With r²SCAN+rVV10, we obtain for KLiPbO2 (C2/m) a formation energy of -1.59 eV/atom.
With OFR2, we obtain for ZrNbSn (I4/mmm, no. 139) (remark: doubtful: it includes the strain energy of another functional's geometry) a formation energy of -0.44 eV/atom.
With DFT-r2SCAN, we obtain for Ca3CdTe4 (P-43m, no. 215) a formation energy of -1.35 eV/atom.
With r²SCAN+U+rVV10, we obtain for Cu2FeI4 (I-42m) a formation energy of -0.27 eV/atom.
With DFT-r2SCAN, we obtain for Sc4Cr2Ga3C3 (C2/c, no. 15) a formation energy of -0.52 eV/atom.
With RPA@PBEsol, we obtain for HfFeIr2 (P4/mmm, no. 123) (remark: doubtful: it includes the strain energy of another functional's geometry) a formation energy of -0.58 eV/atom.
Calculations on SrNpTaO6 (P-31c, no. 163) with DFT-r2SCAN yield a formation energy of -3.25 eV/atom.
With DFT (LDA), we obtain for Mo2FeGaN (P4/mmm, no. 123) (remark: doubtful: it includes the strain energy of another functional's geometry) a formation energy of -0.38 eV/atom.
Calculations on Cs2Ta2TeSSe4 (P1, no. 1) with DFT-r2SCAN yield a formation energy of -1.14 eV/atom.
With PET-MAD-S 1.6 (machine-learned potential), we obtain for Ga3AlN3Sb (Cm, no. 8) a formation energy of -0.26 eV/atom.
Calculations on HgMg4O5 (I4/mmm) with DFT-HSE06 (remark: doubtful: it includes the strain energy of another functional's geometry) yield a formation energy of -2.16 eV/atom.
With SevenNet-l3i5 (machine-learned potential), we obtain for Fe4Pt3Ni (I4/mmm, no. 139) a formation energy of -0.22 eV/atom.